formula	space group	method	mean free path above which phonons carry half of the heat at 300 K (Boltzmann transport, r²SCAN) [nm]	four-phonon contribution to the total scattering rate of heat-carrying phonons at 300 K (BTE, r2SCAN) [%]
gadolinium titanium tantalate	P312, no. 149	r2SCAN meta-GGA	9.3	13.8
LiVF3	R3c, no. 161	r2SCAN meta-GGA	10.7	24.4
La2C2Se	C2/c, no. 15	r2SCAN meta-GGA	20.6	14.2